## Sc6RhTe2 in P-62m
r²SCAN+rVV10, for the best-conducting or the mean polarisation results
remark: above a zero of ε1 at 0.95 eV that is too damped to count
energy of the lowest-lying plasmon mode for the most conducting or the mean polarization: 15.32 eV

## Mg2Zn3Al in P6_3/mmc, No. 194
r²SCAN, for the best-conducting or the mean polarisation results
energy of the lowest-lying plasmon mode for the most conducting or the mean polarization: 12.82 eV

## Ca3La2Zn5Se4 in R-3m, No. 166, wavelength: 633, thickness: 10
r²SCAN, for the best-conducting or the mean polarisation results
energy of the lowest-lying plasmon mode for the most conducting or the mean polarization: 11.16 eV

## Lu2SnO2 in I4/mmm, No. 139
r²SCAN+rVV10, for the best-conducting or the mean polarisation results
energy of the lowest-lying plasmon mode for the most conducting or the mean polarization: 2.35 eV

## MgRhSn in F-43m, No. 216
r²SCAN, for the best-conducting or the mean polarisation results
energy of the lowest-lying plasmon mode for the most conducting or the mean polarization: 14.71 eV

## PbNb2CCl2 in P-3m1, No. 164
r²SCAN+rVV10, for the best-conducting or the mean polarisation results
energy of the lowest-lying plasmon mode for the most conducting or the mean polarization: 8.65 eV

## ZrAs2 in P4/nmm, wavelength: 633, thickness: 10
r²SCAN, for the best-conducting or the mean polarisation results
energy of the lowest-lying plasmon mode for the most conducting or the mean polarization: 18.81 eV

## CaMgGa in P-62m
r²SCAN, for the best-conducting or the mean polarisation results
remark: above a zero of ε1 at 1.36 eV that is too damped to count
energy of the lowest-lying plasmon mode for the most conducting or the mean polarization: 11.97 eV

## Th3C2As in P-3m1, wavelength: 633, thickness: 10
PBEsol, for the best-conducting or the mean polarisation results
remark: above a zero of ε1 at 0.66 eV that is too damped to count
energy of the lowest-lying plasmon mode for the most conducting or the mean polarization: 14.65 eV

## MgGa3Ge in P4/nmm, No. 129
r²SCAN, for the best-conducting or the mean polarisation results
energy of the lowest-lying plasmon mode for the most conducting or the mean polarization: 14.50 eV

## LuSe3 in P4/nmm
r²SCAN+rVV10, for the best-conducting or the mean polarisation results
energy of the lowest-lying plasmon mode for the most conducting or the mean polarization: 19.13 eV

## Li3Hg in Fm-3m, No. 225
r²SCAN, for the best-conducting or the mean polarisation results
energy of the lowest-lying plasmon mode for the most conducting or the mean polarization: 5.07 eV

## Ti4AlSiC2 in P-6m2, No. 187
r²SCAN, for the best-conducting or the mean polarisation results
energy of the lowest-lying plasmon mode for the most conducting or the mean polarization: 17.09 eV

## PdCu2Al6 in P-62m, No. 189
r²SCAN, for the best-conducting or the mean polarisation results
energy of the lowest-lying plasmon mode for the most conducting or the mean polarization: 16.73 eV

## Mg3Pt4Sb4 in P-43m, No. 215
r²SCAN, for the best-conducting or the mean polarisation results
energy of the lowest-lying plasmon mode for the most conducting or the mean polarization: 2.54 eV

## NaSrNiGe in Cmcm, No. 63
r²SCAN, for the best-conducting or the mean polarisation results
energy of the lowest-lying plasmon mode for the most conducting or the mean polarization: 4.56 eV